Calculated properties

- 1T-ZrTe2: DFT-LDA cell volume 85.59 Å³, number of formula units Z 1
- PtCo3 (space group Pm-3m): EAM (force field) cell volume 47.45 Å³, number of atoms in the cell 4
- RuPdAl2 (space group Fm-3m, no. 225): r2SCAN meta-GGA cell volume 216.5 Å³, number of atoms in the cell 16
- ZrPdGe (space group P6_3mc, no. 186): MS2 cell volume 104.3 Å³, number of atoms in the cell 6
- K2LiFeCl6 (space group Fm-3m): r2SCAN+U cell volume (Z = 4) 954.0 Å³, volume per atom 23.85 Å³
- Hf2N2O (space group P2, no. 3): SevenNet-l3i5+D3(BJ) (machine-learned potential) cell volume (Z = 4) 248.4 Å³
- BaMnSb2 (space group I4/mmm): GGA-PBE cell volume (16 atoms) 488.1 Å³
- YNiSi2 (space group Cmcm, no. 63): r2SCAN meta-GGA cell volume (16 atoms) 258.2 Å³